Calculated properties

When the barium yttrium copper selenide BaYCuSe3 (space group Cmcm, no. 63) (species: Se, start: crystal) is calculated with GGA-PBE, the energy to release solid Se is 1.03 eV per Se atom and the mass of selenium liberated in step 1 relative to initial sample mass is 7.5 %.
When SrSnGeSe3S (space group Cc) is calculated with r2SCAN+rVV10, the net spin moment is 0.00 Bohr magnetons per atom.
We ran MACE-MPA-0 (machine-learned potential) on a neutral S monovacancy (VS) (4-fold site) in indium aluminum sulfide InAlS3 (space group P6_3/mmc, no. 194) (30-atom supercell, referenced to the pure elements) and found that its E_form is 1.72 eV.
We ran HSE on the cesium sodium copper antimonide CsNaCuSb (space group Pbcm, no. 57) and found that its calculated lowest direct bandgap is 1.58 eV.
We ran r2SCAN+rVV10 on the potassium lithium palladium antimonide KLiPdSb2 (space group Cmcm, no. 63) and found that its theoretical density is 5.11 g/cm³, its energy relative to the most stable decomposition products is 49 meV/atom and its cohesion energy is 3.05 eV/atom.
We ran r2SCAN+U on NaFe2OCl5 (space group P1, no. 1) and found that its E_form is -1.35 eV/atom.
When L12 Pt3Ag (space group Pm-3m, no. 221) is calculated with GGA-PBEsol (remark: doubtful), the N(E) within ~0.2 eV of E_F is 0.909 states/eV per atom.
When palmierite-type Ba3Nb2O8 is calculated with r²SCAN, the theoretical density is 5.32 g/cm³, the energy relative to the most stable decomposition products is 24 meV/atom and the cohesion energy is 6.37 eV/atom.
When ordered In0.5Al0.5N (space group R-3m, no. 166) (keeping the ScAlN2 lattice) is calculated with GGA-PBEsol, the arithmetic mean of the Voigt and Reuss shear moduli is 167.4 GPa, the VRH-averaged elastic modulus E is 419.7 GPa, the elastic stiffness c11 is 500.6 GPa, the elastic stiffness c12 is 173.7 GPa and the elastic stiffness c13 is 164.4 GPa.
We ran GGA-PBE on H at the O position (HO) in rutile SnO2 (space group P4_2/mnm, no. 136) (1-in-16 replacement) and found that its cell length a is 4.863 angstrom, its length of lattice vector c is 3.272 angstrom, its avg. dopant–NN distance (3 neighbors) is 2.178 angstrom and its relative change in mean atomic volume is 2.223 %.
When the lithium strontium sulfide Li2SrS2 (space group P-3m1, no. 164) is calculated with HSE, the calculated lowest direct bandgap is 4.86 eV.
We ran AM05 on intermetallic Ta3Ru2Al (space group P4/mmm, no. 123) and found that its E_form is -0.23 eV/atom.